First-principles data

HSE06+D3 run on CsNaTe (P4/nmm) finished: net moment = 0.00 μB/formula unit
PBEsol+SOC run on MnRhNiGa (Pmmm) (remark: another spin order may be lower) finished: net moment = 4.43 μB/formula unit